Simulation summary

r²SCAN run on Zr2Pt9Au (No. 123) finished: ω_p = 4.24 eV, rms electron group velocity at E_F = 4.19 ×10⁵ m/s, ρ_0λ product = 12.8 ×10⁻¹⁶ Ω m², ω_p,min = 3.32 eV, largest principal plasma frequency = 4.63 eV, resistivity × MFP along the best axis = 11.1 ×10⁻¹⁶ Ω m²